DFT results

magnesium oxide (MgO), substitutional titanium on the magnesium site next to substitutional boron on the magnesium site (Ti(Mg)–B(Mg)) by HSE (remark: B_Mg–Ti_Mg can rearrange into a lower defect) → net spin moment (charge +3) 0 μB, net spin moment (charge +2) 1 μB, net spin moment (charge +1) 2 μB, net spin moment (charge -1) 2 μB